Calculated properties

monoclinic ordered K1.5Rb0.5NaIrBr6 (No. 8) by DFT (PBEsol) -> average distance from Rb to its 9 nearest neighbors 3.591 Å, average distance from K to its 9 nearest neighbors 3.537 Å
CsRbRuO4 (P21/m) by HSE06 hybrid DFT -> calculated minimum direct band gap 2.74 eV
infinite-layer CaCuO2, (100)-plane biaxial strain: +3%, cell clamped out of plane by HSE06 hybrid DFT -> calculated energy band gap 0.00 eV; vs expt.: unstrained CaCuO2 (P4/mmm): band gap = 1.5 eV
monoclinic SeS (No. 5) by r2SCAN+SOC -> S_undoped(900 K) -179 uV/K